We ran r²SCAN on La3Cu3Zn [Cmcm] and found that its DOS at EF is 0.91 per eV per atom.
When Co2TaB3 [Pnma, #62] is calculated with r²SCAN, the DOS at EF is 0.35 per eV per atom.
When Sn3Ca6SrN2 [Cmmm, #65] is calculated with r²SCAN, the DOS at EF is 0.12 per eV per atom.
When MgFeP [Pnma] is calculated with r²SCAN, the DOS at EF is 0.35 per eV per atom.
When Ti2PdAu6 [C2/m] is calculated with r²SCAN, the DOS at EF is 0.56 per eV per atom.
When GaCu3Pd4 [I4/mmm, #139] is calculated with r²SCAN, the DOS at EF is 0.24 per eV per atom.
When Zn8Au2Cu [C2/m, #12] is calculated with r²SCAN, the DOS at EF is 0.25 per eV per atom.
We ran r²SCAN on AuTi2ZrO [P4/mmm, #123] and found that its DOS at EF is 0.40 per eV per atom.